DFT results

MgSeSnTe (P63mc, #186) by rVV10 -> elastic constant C13 16.25 GPa, elastic constant C33 48.68 GPa, elastic constant C44 6.01 GPa, Poisson's ratio (Hill average) 0.348
AuI2K3 (I4/mmm, #139) by HSE06 -> elastic constant C13 3.58 GPa, elastic constant C33 25.09 GPa, elastic constant C44 3.66 GPa, Poisson's ratio (Hill average) 0.274, longitudinal speed of sound in a polycrystal 2.279 km/s, transverse speed of sound in a polycrystal 1.271 km/s
Ag2BeGeO4 (I-4, #82) by r2SCAN -> elastic constant C13 110.3 GPa, elastic constant C33 140.9 GPa, elastic constant C44 28.45 GPa, Poisson's ratio (Hill average) 0.387, longitudinal speed of sound in a polycrystal 5.207 km/s, transverse speed of sound in a polycrystal 2.240 km/s
TeAsCl (P3m1) by LDA -> elastic constant C13 21.01 GPa, elastic constant C33 42.12 GPa, elastic constant C44 18.45 GPa, Poisson's ratio (Hill average) 0.250
BiCd2O6Sc (R3, #146) by PBEsol -> elastic constant C13 101.2 GPa, elastic constant C33 175.8 GPa, elastic constant C44 63.96 GPa, Poisson's ratio (Hill average) 0.315, longitudinal speed of sound in a polycrystal 5.576 km/s, transverse speed of sound in a polycrystal 2.896 km/s
BiGe2NbO6 (R3, #146) by rVV10 -> elastic constant C13 24.86 GPa, elastic constant C33 25.68 GPa, elastic constant C44 12.57 GPa, Poisson's ratio (Hill average) 0.294
Cl6Li2Ru (R-3, #148) by rVV10 -> elastic constant C13 9.79 GPa, elastic constant C33 31.11 GPa, elastic constant C44 6.94 GPa, largest spin moment on one atom 1.340 μB, Poisson's ratio (Hill average) 0.276
Sr2SbCl (R-3m) by BEEF-vdW -> elastic constant C13 13.81 GPa, elastic constant C33 25.49 GPa, elastic constant C44 12.15 GPa, Poisson's ratio (Hill average) 0.277, longitudinal speed of sound in a polycrystal 3.127 km/s, transverse speed of sound in a polycrystal 1.736 km/s